Computed values

amorphous O-In-Ga-Zn (14.3 at.% In, 14.3 at.% Ga and 14.3 at.% Zn, balance O), Ruᵢ center, avg. over sites by HSE (remark: this method failed its lab check; a learned potential made the glass; only 3 of 6 sites gave a value) => effective correlation energy U (charge +1) -0.07 eV
amorphous Al2O3, Pd on Al's site, mean over sites by HSE (remark: this method failed its lab check; a learned potential made the glass) => effective correlation energy U (charge 0) 1.09 eV, effective correlation energy U (charge -1) 1.49 eV, effective correlation energy U (charge -2) 0.87 eV
amorphous O-Ta (28.6 at.% Ta, balance O), Cu_Ta center, avg. over sites by HSE (remark: this method failed its lab check; a learned potential made the glass) => effective correlation energy U (charge -3) 2.39 eV